cubic lithium niobate was studied in MACE-MPA-0 (machine-learned potential), where its unit-cell volume equals 63.73 Å³ and its number of atoms in the cell equals 5. Within HSE06 hybrid DFT, Pb5S4Se (space group R3m) is found to have a unit-cell volume (hexagonal axes) of 902.6 Å³, a number of formula units Z of 3 and a volume per atom of 30.09 Å³. Within DFT (PBEsol), PdNiFe2B4 (space group Pm) is found to have a unit-cell volume (8 atoms) of 66.30 Å³ and a volume per atom of 8.287 Å³. BaMg2O3 (space group Immm) was studied in MS0, where its unit-cell volume equals 158.4 Å³, its number of atoms in the cell equals 12 and its volume per atom equals 13.20 Å³. LaPS (space group Pnma) was studied in DFT (PBE), where its unit-cell volume (Z = 4) equals 272.4 Å³. Within r2SCAN+SOC, V2CSi (space group Pmn21) is found to have a unit-cell volume (Z = 2) of 92.22 Å³ and a volume per atom of 11.53 Å³. Within PET-MAD-S 1.6 (machine-learned potential), AgCd2AlS4 (space group I-42m) is found to have a unit-cell volume of 371.6 Å³, a number of atoms in the cell of 16 and a volume per atom of 23.23 Å³. Within PBE+D3(BJ), Pt2ZrSe6 (space group P-3m1) is found to have a unit-cell volume (Z = 1) of 192.8 Å³ and a volume per atom of 21.42 Å³. PNF2 (space group Cmc21) was studied in r2SCAN+rVV10, where its unit-cell volume (16 atoms) equals 210.4 Å³. Within r2SCAN meta-GGA, Hf3ZrC2Te2 (space group P3m1) is found to have a unit-cell volume of 141.8 Å³ and a number of atoms in the cell of 8. Within mBEEF, HgBa2S2Br2 (space group C2/m) is found to have a unit-cell volume (14 atoms) of 555.8 Å³ and a volume per atom of 39.70 Å³. CaIn (space group Pm-3m) was studied in DFT (PBEsol), where its unit-cell volume equals 54.83 Å³, its number of atoms in the cell equals 2 and its volume per atom equals 27.42 Å³. ordered Ta0.5Nb0.5Sb (space group Pc) was studied in DFT (PBEsol), where its unit-cell volume equals 165.4 Å³ and its number of atoms in the cell equals 8. Y4Sr3O9 (space group C2/m) was studied in HSE06 hybrid DFT, where its unit-cell volume equals 484.5 Å³ and its number of atoms in the cell equals 32. Within optB88-vdW, ReW3Se2Te6 (space group Pm) is found to have a unit-cell volume (12 atoms) of 316.5 Å³ and a volume per atom of 26.37 Å³. sodium lanthanum titanate (space group P4/mmm) was studied in DFT (PBEsol), where its unit-cell volume (Z = 1) equals 115.6 Å³. AgPd2Zr (space group I4/mmm) was studied in HISS, where its unit-cell volume (Z = 2) equals 133.0 Å³. Within r2SCAN+U+rVV10, Fe2BaRbBr8 (space group P-1) is found to have a unit-cell volume (12 atoms) of 396.4 Å³. Within DFT (PBEsol), ordered BeHg0.5Zn0.5Te0.5Se1.5 (space group Cm) is found to have a unit-cell volume of 717.0 Å³ and a number of atoms in the cell of 32. Within DFT (PBE), In3CoLu8 (space group P63mc) is found to have a unit-cell volume (Z = 2) of 612.0 Å³ and a volume per atom of 25.50 Å³. Within r2SCAN meta-GGA, Mo6Ti30BaN39 (space group Cm) is found to have a unit-cell volume of 1555 Å³, a number of atoms in the cell of 152 and a volume per atom of 10.23 Å³. W7Sb8S14 (space group P3) was studied in r2SCAN+D4, where its unit-cell volume (29 atoms) equals 719.8 Å³. Li3Co2Ti3 (space group P-62m) was studied in DFT (PBEsol), where its unit-cell volume (Z = 1) equals 113.5 Å³. Within r2SCAN meta-GGA, NiAs-type SnIr is found to have a unit-cell volume of 77.93 Å³ and a number of atoms in the cell of 4. SnGe3Se4 (space group Pmmm) was studied in DFT (PBEsol), where its unit-cell volume equals 182.0 Å³, its number of formula units Z equals 1 and its volume per atom equals 22.75 Å³. CsCl-type CdAu was studied in PBE+D3(BJ), where its unit-cell volume (Z = 1) equals 37.08 Å³. Ti3(BO3)4 (space group R-3) was studied in r2SCAN+rVV10, where its unit-cell volume (hexagonal axes, Z = 3) equals 565.4 Å³. Within r2SCAN meta-GGA, Fe4SrCsAs4 (space group P4/mmm) is found to have a unit-cell volume (Z = 1) of 220.8 Å³. ordered Sr0.5Ca0.5AgNiSi2 (space group C222) was studied in DFT (PBEsol), where its unit-cell volume equals 344.5 Å³ and its number of atoms in the cell equals 20. phosphorus pentachloride (space group P4/nmm) was studied in r2SCAN+D3(BJ), where its unit-cell volume (Z = 2) equals 314.2 Å³. Tl2MnSnCl6 (space group R-3) was studied in HSE06 hybrid DFT (remark: not the ground state), where its unit-cell volume (hexagonal axes, Z = 3) equals 879.7 Å³ and its volume per atom equals 29.32 Å³. La2YScO6 (space group P21/c) was studied in HSE06 hybrid DFT, where its unit-cell volume equals 284.2 Å³ and its number of formula units Z equals 2.